N12 predicts that C₁₈H₁₆N₂S₄ (P-1, triclinic) (remark: doubtful: it includes the strain energy of another functional's geometry) has a formation energy per atom of 0.0 eV per atom.

r²SCAN predicts that Y₂O₂(O₂) (C2/m, monoclinic) has a highest longitudinal-optic (LO) polar mode frequency of 595 1/cm.

r²SCAN gives HfZr2Ni2Pt2As4 (Pm) a Hf 5d PDOS at E_F (states/eV/Hf atom) of 0.30, a Zr 4d PDOS at E_F (states/eV/Zr atom) of 0.42, a Ni 3d PDOS at E_F (states/eV/Ni atom) of 0.38, a Pt 5d PDOS at E_F (states/eV/Pt atom) of 0.14, an As 4s PDOS at E_F (states/eV/As atom) of 0.012 and an As 4p PDOS at E_F (states/eV/As atom) of 0.12.

MS-B86bl gives Sr₂TaO₄ (I4/mmm, tetragonal) (-1.5% strain applied along the [100] axis) a theoretical energy band gap of 0.0 eV.

r²SCAN gives L21 Co₂HfGa a Co spin moment magnitude (with SOC) of 1.21 μ_B.

As measured, Co2VGa (Fm-3m) has a saturation moment per atom of 0.487 μB (L2_1). PBE+D3 predicts that Co₂VGa (Fm-3m, cubic) has a net magnetic moment μ of 0.5 μB per atom.

r2SCAN+rVV10 predicts that Pt_Ni in Sc₃NiAu₂ (P4/mmm, tetragonal) (site fraction 1/4) has an energy of substitution of -1.8 eV.

r²SCAN predicts that Sr₂Ta₂O₅N (P4/mmm, tetragonal) has a total DOS at the Fermi energy calculated with SOC of 0.18 per eV per atom.

AM05 predicts that MgGa₂Te₄ (I422, tetragonal) (at a pressure of 6 GPa) has a N(E) within ~0.2 eV of E_F of 0.094 states/eV per atom.

r²SCAN predicts that CaCu₈As₄ (I4/m, tetragonal) has an interband part of Im ε(ω) at a photon energy of 3 eV of 13 and an interband part of Im ε(ω) at a photon energy of 5 eV of 7.5.

r²SCAN gives Ag on Hf's site in amorphous HfO2 (mean over sites, Fermi level at the valence band's top, against fcc Ag and hcp Hf) (remark: the same calculation in HSE06 failed its lab check; a learned potential made the glass) a ΔH_f of the defect, charge state 0 of 12.63 eV, a ΔH_f of the defect, charge state -1 of 13.15 eV, a ΔH_f of the defect, charge state -2 of 14.37 eV and a ΔH_f of the defect, charge state -3 of 16.13 eV.

r2SCAN+rVV10 with HSE06 band edges gives F on Se's site in Hg2P2Se6 (C2/c) (site 8f at 0.21 0.11 0.16) a (+/-) level relative to the valence band maximum of 1.38 eV and a (+/-) level's depth below the conduction band minimum of 0.52 eV.

PBEsol gives Pt8Sn (I4/mmm) (-1.6% biaxial strain in the (110) plane) a theoretical energy band gap of 0.0 eV.

r²SCAN gives Pd₃Au₂Ga (Cmmm, orthorhombic) a R at λ = 450 nm of 54 %, a R at λ = 550 nm of 59 %, a R at λ = 633 nm of 60 % and a R at λ = 650 nm of 61 %.

r2SCAN+rVV10 gives Ba₂BS₆ (P2₁/c, monoclinic) an energy separation ΔE to the next valence band of 0.00 eV.

r²SCAN predicts that Mg₂Ag₅Ga (Pbam, orthorhombic) has a zz component of the Mg electric-field-gradient tensor in its principal axis system of -0.29 ×10²¹ V/m², an EFG asymmetry parameter η at the Mg site of 0.32, a magnitude of e²qQ/h at the Mg site of 1.40 MHz, a highest NQR transition frequency for Mg of 0.412 MHz, a zz component of the Ga electric-field-gradient tensor in its principal axis system of 2.02 ×10²¹ V/m² and an EFG asymmetry parameter η at the Ga site of 0.41.

r2SCAN+rVV10 gives RbK2BiCl6 (R3) a conduction-band effective mass of 3.40 m_e.

HSE06 gives Cl_i at the Ge/Si(001) heterointerface (impurity sheet density 1.69×10¹⁴ cm⁻²) (remark: another sort of site may lie lower) a ΔE_seg (bulk Si → interface) of -0.03 eV.

r2SCAN + spin-orbit coupling predicts that Pb3SnBr6Cl2 (C2/m) has a VB spin splitting of 0.00 meV, a spin-splitting coefficient α_VB of 0.00 eV Å, a spin-splitting energy ΔE (CB) of 0.00 meV and a SOC-induced spin-splitting parameter α (conduction band) of 0.00 eV Å.

r2SCAN + spin-orbit coupling predicts that electrons in Cu2InGaTe4 (I-4) (remark: The undoped crystal's own electrons and holes change the coefficient by 10 μV/K or more up to 10¹⁸ per cm³ at 900 K, and the second set's often at heavier doping and lower temperature too. Those values hang on the gap, and on giving electrons and holes the same relaxation time. r2SCAN usually makes a gap too narrow. HSE06 gives these bands a gap of 1.00 eV) has a thermopower at 300 K for a doping level of 1e+18 cm⁻³ of -163 μV/K, a thermopower at 300 K for a doping level of 1e+19 cm⁻³ of -89 μV/K and a thermopower at 300 K for a doping level of 1e+20 cm⁻³ of -75 μV/K.

r²SCAN gives AuScSnS₃ (Cmcm, orthorhombic) an atomic volume of 22 A^3/atom.

r2SCAN+rVV10 gives AuTeO₄ (Cmmm, orthorhombic) a Te–O nearest-neighbor distance of 1.96 Å and an Au–O nearest-neighbor distance of 2.06 Å.

r2SCAN+U gives CaLaFeTaO6 (Pc) an rms vibrational amplitude of calcium along a single axis at T = 0 K of 0.050 Å, an rms vibrational amplitude of lanthanum along a single axis at T = 0 K of 0.034 Å, an rms vibrational amplitude of iron along a single axis at T = 0 K of 0.041 Å, an rms vibrational amplitude of tantalum along a single axis at T = 0 K of 0.027 Å and an rms vibrational amplitude of oxygen along a single axis at T = 0 K of 0.058 Å.

r2SCAN+rVV10 shifted to the HSE06 gap gives C₃H₁₂N₁₂O₂ (P-1, triclinic) a principal refractive index at 589 nm (17° from a) of 1.58, a n(589 nm) at 32° from the b axis of 1.76 and a 589 nm refractive index for polarization 9° off the c-axis of 1.86.